DFT results

## tetragonal zinc aluminum selenide in I4$_{1}$/amd
MN12-SX results
calculated widest gap in the density of states around E$_{F}$: 2.631 eV
calculated ε(lowest unoccupied) − ε(highest occupied): 2.631 eV
experimental value: ZnAl2Se4 (I-4): band gap = 3.5 eV (single crystal, 298 K)

## orthorhombic Co$_{5}$Ge$_{3}$ in Cmmm
r2SCAN results
d(log moment)/d(log volume): 2.24
bulk modulus B: 179 GPa

## monoclinic Bi$_{3}$SbS$_{2}$Se$_{4}$ in Pm
HSE06+D3(BJ) results
remark: doubtful: it includes the strain energy of another functional's geometry
E$_{mix}$ (ref. Sb$_{2}$SSe$_{2}$ and Bi$_{2}$SSe$_{2}$, both R3m): 1.857 meV/atom

## orthorhombic V$_{2}$CrSi in Ama2
r2SCAN results
single-crystal elastic constant C44: 162 GPa
single-crystal elastic constant C55: 122 GPa
single-crystal elastic constant C66: 125 GPa

## monoclinic osmium disilicide in C2/m, hole-type charge carriers
HSE06 with spin–orbit coupling results
(PF/τ)_max (300 K): 22 ×10¹⁰ W/(m K² s)
(PF/τ)_max (600 K): 45 ×10¹⁰ W/(m K² s)
(PF/τ)_max (900 K): 65 ×10¹⁰ W/(m K² s)

## ZnAs in Pbca
r2SCAN results
wavenumber of the highest-lying longitudinal polar phonon: 244 cm-1

## Y11PaTa3MoO28 in P2
r2SCAN results
net spin moment: 0.0 μB/atom

## C12H10N2S2 in P21
HSE06 results
calculated bandgap: 3.5 eV

## tetragonal BaMgInGa$_{2}$ in I-4m2
r2SCAN results
Mg quadrupolar coupling magnitude: 5.71 MHz
highest NQR transition frequency for Mg: 1.71 MHz
indium electric field gradient (V$_{zz}$): -4.67 ×10²¹ V/m²
In quadrupolar asymmetry parameter η$_{Q}$: 0.00
In quadrupolar coupling magnitude: 87.3 MHz
highest NQR transition frequency for In: 14.5 MHz

## orthorhombic aluminum oxide chloride in Pmmn, T = 300 K
r²SCAN+rVV10 results
third-order anharmonic force in classically sampled thermal configurations as a percent of the harmonic force: 12
percent 4-phonon contribution to τ⁻¹ of heat-carrying phonons: 5
100 × κ$_{C}$/(κ$_{P}$ + κ$_{C}$): 1

## tetragonal BaYCuCoO$_{5}$ in P4mm
r²SCAN+U results
calculated E$_{g}$^dir: 1.21 eV

## Fe6Co in I4/mmm
r2SCAN results
d(log moment)/d(log volume): 0.52